Calculated properties

CaLa2MoO6 (space group P21/c) by DFT-HSE06 → calculated lowest direct bandgap 1.91 eV
AlGa2PAs2 (space group I-4m2, no. 119), +2% axial strain in the [100] direction by SG4 (remark: doubtful) → direction-averaged optical dielectric constant 11.53, directionally averaged long-wavelength refractive index 3.395